{"formula": "Y3PtIn3Ge2", "sg": "P-62m", "xc": "r2SCAN", "Fermi-level DOS projected onto Y 4d orbitals (per eV per Y atom)": 0.64, "Fermi-level DOS projected onto Pt 5d orbitals (per eV per Pt atom)": 0.38, "Fermi-level DOS projected onto In 5s orbitals (per eV per In atom)": 0.096, "Fermi-level DOS projected onto In 5p orbitals (per eV per In atom)": 0.26, "Fermi-level DOS projected onto Ge 4s orbitals (per eV per Ge atom)": 0.075, "Fermi-level DOS projected onto Ge 4p orbitals (per eV per Ge atom)": 0.14}
{"formula": "La2CoGaSb", "sg": "P4/mmm", "xc": "r²SCAN+rVV10", "Fermi-level DOS projected onto Sb 5p orbitals (per eV per Sb atom)": 0.14}
{"formula": "La2Ni6ZnGe", "sg": "C2/m", "xc": "r2SCAN", "bandwidth of hyperbolic dispersion [eV]": 0.00, "average interband contribution to Im(ε) in the 800–2500 nm range": 47}
{"formula": "C6H4Cl2MnN2", "sg": "P21/c", "xc": "r²SCAN+rVV10", "energy separation to the next valence band of the same spin [eV]": 0.00}
{"formula": "NaCuZr2Se5", "sg": "Cmcm", "xc": "r²SCAN shifted to the HSE06 gap", "calculated E_onset − E_g [eV]": 0.35, "photon energy hν at the 10 per micron onset of direct absorption [eV]": 2.18, "linear absorption coefficient (direct transitions, 589 nm) [per μm]": 9.8, "limiting efficiency of a 0.5-micrometre-thick solar cell based on the direct absorption spectrum [%]": 23.0}
{"formula": "Ta10SiGe", "sg": "C2/m", "xc": "PET-OMat-S (machine-learned potential)", "Debye characteristic temperature from elastic data [K]": 233.7}
{"formula": "VGa", "sg": "P21/m", "xc": "r2SCAN", "electric field gradient (EFG) V_zz at vanadium nuclei [×10²¹ V/m²]": 2.77, "V-site field-gradient asymmetry parameter": 0.49, "absolute value of eQV_zz/h at the vanadium nucleus [MHz]": 3.48, "highest NQR transition frequency for V [MHz]": 0.728, "electric field gradient (EFG) V_zz at gallium nuclei [×10²¹ V/m²]": -4.18, "Ga-site field-gradient asymmetry parameter": 0.94}
{"formula": "amorphous Si88Al12 oxynitride with 37% N", "xc": "r²SCAN+rVV10", "remark": "a learned potential made the glass; this method failed its lab check; its conductivities tend to be low", "κ_AF at 600 K [W/m·K]": 1.37}